Computed values

According to derived from a calculation of effective masses (r²SCAN on HSE06's structure, without spin-orbit coupling), Cu3TaTe4 (P-43m) has a complexity factor of the electrons of 3.4.